crystal  space group  functional  result
Na8La10N2S17  Cm  r2SCAN meta-GGA  cell volume V (74 atoms) 1847 Å³
Ti2PdPtZn2In2  No. 115  PET-OMat-S (machine-learned potential)  unit cell volume 135.0 Å³; number of atoms in the cell 8; volume per atom 16.88 Å³
CsTlCdTiO4  I-4  DFT (PBEsol)  volume of the conventional unit cell 297.7 Å³; number of atoms in the cell 16
Cu2SnBr6  R-3  HSE06+D3  volume of the conventional unit cell (hexagonal axes) 772.7 Å³; number of formula units Z 3; volume per atom 28.62 Å³
tin ditelluride (SnTe2)  No. 164  DFT-LDA  cell volume V (3 atoms) 89.51 Å³
cubic Laves phase HfV2  -  revTPSS  unit cell volume 380.2 Å³; number of atoms in the cell 24
fcc gallium  -  MACE-MPA-0 (machine-learned potential)  cell volume V 75.17 Å³; number of atoms in the cell 4; volume per atom 18.79 Å³
MgBeTi2V2O8  C2221  r2SCANh  conventional cell volume 546.0 Å³; number of formula units Z 4
Ba2Po3  No. 2  r2SCAN+rVV10  cell volume (Z = 1) 221.2 Å³; volume per atom 44.24 Å³
GaSc2Au  Fm-3m  r2SCAN+SOC  volume of the conventional unit cell 306.5 Å³; number of formula units Z 4
Co4Pt3  I4/mmm  DFT (PBEsol)  cell volume 176.0 Å³; number of atoms in the cell 14
rock-salt zinc oxide  No. 225  B3LYP  unit cell volume 80.72 Å³; number of formula units Z 4; volume per atom 10.09 Å³
InSiTe3  No. 162  r2SCAN+D3(BJ)  unit cell volume (10 atoms) 312.7 Å³
molybdenum tetraboride (MoB4)  No. 71  SevenNet-0 (machine-learned potential)  unit-cell volume 87.27 Å³; number of formula units Z 2; volume per atom 8.727 Å³
BaSn2PAs  P4mm  r2SCAN meta-GGA  unit cell volume 171.7 Å³; number of formula units Z 1
magnesium niobate (MgNb2O6)  No. 113  SevenNet-l3i5 (machine-learned potential)  cell volume V (18 atoms) 216.6 Å³